DFT results

crystal	symmetry	theory	remark	result
Pd1 V5	P4/mmm, #123	r2SCAN	-	cell volume 81.03 Å³; number of atoms in the cell 6
B2 MnPd	-	r2SCAN	not the ground state	cell volume (Z = 1) 30.17 Å³
Nb2 O7 V1	Cm, #8	r2SCAN+U+rVV10	-	cell volume 794.4 Å³; number of formula units Z 6
O5 Sr3 V1	I4/mcm, #140	r2SCAN+U	-	cell volume (36 atoms) 510.5 Å³; volume per atom 14.18 Å³
As1 Ba1 O8 P1 Se1	Cm, #8	r2SCAN	-	cell volume 345.8 Å³; number of formula units Z 2
Co1 Pt1 V2	P4/mmm, #123	r2SCAN	-	cell volume 52.08 Å³; number of atoms in the cell 4
As1 Hf1 V1	Pnma, #62	r2SCAN	-	cell volume 193.0 Å³; number of atoms in the cell 12; volume per atom 16.08 Å³
zinc-blende CdS	F-43m	PBEsol	-	cell volume (Z = 4) 198.5 Å³; volume per atom 24.81 Å³
Ag1 Ga1 Pd2	I4/mmm, #139	r2SCAN-L	-	cell volume 123.7 Å³; number of formula units Z 2; volume per atom 15.47 Å³
Cs1 F3 Sn1	R3m, #160	r2SCAN	-	cell volume (hexagonal axes) 342.8 Å³; number of atoms in the cell 15
I2 Pt1	Pnnm, #58	r2SCAN+D4	-	cell volume (Z = 2) 214.7 Å³
Ga2 Se4 Te1	I4/m, #87	r2SCAN+rVV10	-	cell volume 360.9 Å³; number of formula units Z 2